DFT results

Q: What does DFT (PBEsol) give for GaAl3SbAs3 (P3m1)?
A: The volume of the unit cell is 195.6 Å³ and the number of atoms in the cell is 8.